First-principles data

Mg2ScCr3S8 [R-3m] | r2SCAN | highest spin moment in any atom-centred sphere: 2.79 μ_B
NaYRuH6 [F-43m], Ru interstitial | r2SCAN with HSE06 band edges (remark: further charges may be stable) | no. of unpaired electrons for defect charge +2: 0.00 | no. of unpaired electrons for defect charge +1: 1 | no. of unpaired electrons for defect charge 0: 2